Simulation summary

r2SCAN+D3(BJ) gives Na2HfI6 (R-3) a unit cell volume (hexagonal axes, Z = 3) of 1019 Å³.